Computed values

r2SCAN with HSE06 band edges run on La4Zr3O12 in P1, Mg_La center, site 1a at 0.56 0.09 0.26 (remark: further charges may be stable) finished: N_unpaired (q = +2) = 1, N_unpaired (q = -1) = 0.00
r2SCAN with HSE06 band edges run on AgBO2 in Cc, Ge on B's site (remark: further charges may be stable) finished: N_unpaired (q = 0) = 1, N_unpaired (q = -1) = 0.00
r2SCAN with HSE06 band edges run on Mg2Zn3SeS4 in I-4m2, Co_Mg center (remark: further charges may be stable) finished: N_unpaired (q = +1) = 4, N_unpaired (q = 0) = 3, N_unpaired (q = -1) = 2
r2SCAN with HSE06 band edges run on AgAlSeS in Cc, V_Se center finished: N_unpaired (q = +2) = 0.00, N_unpaired (q = 0) = 0.00, N_unpaired (q = -1) = 1
r2SCAN with HSE06 band edges run on Sr4Hf3SnO12 in P-1, V_Sn center finished: N_unpaired (q = +3) = 1, N_unpaired (q = +2) = 0.00, N_unpaired (q = 0) = 0.00, N_unpaired (q = -3) = 1, N_unpaired (q = -4) = 0.00
r2SCAN+rVV10 with HSE06 band edges run on SiSeS in P21/c, Al_Si center finished: N_unpaired (q = +1) = 0.00, N_unpaired (q = 0) = 1, N_unpaired (q = -1) = 0.00
r2SCAN with HSE06 band edges run on Mg2Al4Si5O18 in Cccm, B_Si center, site 4a at 0 0 0.25 (remark: further charges may be stable) finished: N_unpaired (q = 0) = 1, N_unpaired (q = -1) = 0.00
r2SCAN with HSE06 band edges run on InGa7N8 in Cm, N_Ga center, site 4b at 0.34 0.25 0.17 (remark: further charges may be stable) finished: N_unpaired (q = +2) = 0.00, N_unpaired (q = +1) = 1, N_unpaired (q = 0) = 0.00, N_unpaired (q = -1) = 1
r2SCAN with HSE06 band edges run on Sc2Mo3O12 (scandium molybdate) in Pbcn, Cl_O center, site 8d at 0.17 0.36 0.2 (remark: further charges may be stable) finished: N_unpaired (q = +1) = 0.00, N_unpaired (q = 0) = 1
r2SCAN with HSE06 band edges run on Pb2ZrTiO6 in P4mm, Al on Zr's site finished: N_unpaired (q = +1) = 0.00, N_unpaired (q = 0) = 1, N_unpaired (q = -1) = 0.00
r2SCAN with HSE06 band edges run on chalcopyrite-type zinc germanium phosphide, O_P center finished: N_unpaired (q = +1) = 0.00, N_unpaired (q = 0) = 1, N_unpaired (q = -1) = 0.00
r2SCAN with HSE06 band edges run on ThOSe (thorium oxyselenide) in P4/nmm, Th_i center (remark: further charges may be stable) finished: N_unpaired (q = +4) = 0.00, N_unpaired (q = +3) = 1
r2SCAN+rVV10 with HSE06 band edges run on rock salt lead selenide in Fm-3m, Co_Pb center finished: N_unpaired (q = 0) = 3
r2SCAN with HSE06 band edges run on Y3ONS2 in C2/m, V_O center (remark: further charges may be stable) finished: N_unpaired (q = +2) = 0.00, N_unpaired (q = +1) = 1, N_unpaired (q = 0) = 0.00
r2SCAN with HSE06 band edges run on InTa(PO4)2(SO4) in Cc, Mg_In center (remark: further charges may be stable) finished: N_unpaired (q = 0) = 1, N_unpaired (q = -1) = 0.00
r2SCAN with HSE06 band edges run on WO3 (tungsten trioxide) in P-421m, Sb_W center (remark: The perfect crystal gains by a distortion that a defect or a carrier set off in another calculation, so it is probably unstable at 0 K, and these numbers are for the undistorted form) finished: N_unpaired (q = +2) = 1, N_unpaired (q = +1) = 0.00, N_unpaired (q = 0) = 1, N_unpaired (q = -1) = 0.00